First-principles data

r2SCAN meta-GGA gives melt-quenched amorphous aluminum boron magnesium oxide (B/(Al+B+Mg) = 0.37, Mg/(Al+B+Mg) = 0.22) (remark: a learned potential made the glass) a static relative permittivity of 6.748.

r2SCAN meta-GGA gives melt-quenched amorphous SiBON (30.9 at.% Si, 10.9 at.% B, 18.6 at.% O and 39.6 at.% N) (remark: a learned potential made the glass) a static relative permittivity of 6.591.